1. Zn2P2S6 [R-3]: r2SCAN+rVV10 cv at 298 K 0.555 J/g·K
2. ZnInON [Pca21]: DFT-r2SCAN cv at 298 K 0.377 J/g·K